When rhombohedral Al6 Si5 (No. 167) is calculated with DFT (r2SCAN), the θ_D from the mean sound velocity is 569.2 K. We ran DFT (r2SCAN) on orthorhombic ordered CaS0.25Se0.75 (No. 65) and found that its θ_D from the mean sound velocity is 367.2 K. We ran DFT (LDA) on CdMg3O4 (Cmmm) and found that its θ_D from the mean sound velocity is 670.4 K. When marcasite FeTe2 (under 3 GPa pressure) is calculated with DFT-PBEsol, the θ_D from the mean sound velocity is 384.4 K.